According to PBEsol+DMFT, PtPd2Cd in P4/mmm (on the lattice of PtPd2In) has an electronic heat capacity coefficient γ of 7.068 mJ/(mol K²). At the PBEsol+DMFT level, a Ga₅CuCo₄(110) slab in P4/mmm, no. 123 (4.0 Å film) shows an electronic heat capacity coefficient γ of 106.6 mJ/(mol K²). At the PBEsol+DMFT level, a PdV(100) slab in Pnma, no. 62 (4.6 Å film) shows an electronic heat capacity coefficient γ of 5.648 mJ/(mol K²). According to PBEsol+DMFT, Sc4CoGa3 in Pmm2 has an electronic heat capacity coefficient γ of 16.464 mJ/(mol K²). According to PBEsol+DMFT, Nb₂CN in I4₁/amd, no. 141 has an electronic heat capacity coefficient γ of 4.432 mJ/(mol K²). At the PBEsol+DMFT level, Hf2Ir2Co2InGa in P-4m2 (P-4m2 order with 67% unlike pairs) shows an electronic heat capacity coefficient γ of 15.912 mJ/(mol K²). At the PBEsol+DMFT level, the (10-10) surface of Sc3RuGa2Al3 in P-62m (5.7 Å film) shows an electronic heat capacity coefficient γ of 21.690 mJ/(mol K²). At the PBEsol+DMFT level, CuNiLaSi₂ in I4̄m2, no. 119 shows an electronic heat capacity coefficient γ of 5.200 mJ/(mol K²). According to PBEsol+DMFT, NiY₈ in P6̄2m, no. 189 has an electronic heat capacity coefficient γ of 33.165 mJ/(mol K²). According to PBEsol+DMFT, Ti₂Si in I4/mcm, no. 140 has an electronic heat capacity coefficient γ of 4.140 mJ/(mol K²). At the PBEsol+DMFT level, In₂Au₂Ni in P3̄m1, no. 164 shows an electronic heat capacity coefficient γ of 13.940 mJ/(mol K²). At the PBEsol+DMFT level, WNb₂HfP₄ in Pmm2, no. 25 shows an electronic heat capacity coefficient γ of 7.760 mJ/(mol K²). At the PBEsol+DMFT level, Sn₂MnZr₆ in P6̄2m, no. 189 shows an electronic heat capacity coefficient γ of 29.142 mJ/(mol K²). According to PBEsol+DMFT, an Al₂Ni₂PtCo(110) slab in P4mm, no. 99 (4.0 Å film) has an electronic heat capacity coefficient γ of 27.564 mJ/(mol K²). According to PBEsol+DMFT, C40 VSi2 in P6422 has an electronic heat capacity coefficient γ of 6.930 mJ/(mol K²). Measurements on it find a Sommerfeld coefficient of 6.06 mJ/(mol K²) (low-temperature specific heat). According to PBEsol+DMFT, an Al₂Ni₃Co₂(100) slab in C2/m, no. 12 (3.7 Å film) has an electronic heat capacity coefficient γ of 155.89 mJ/(mol K²).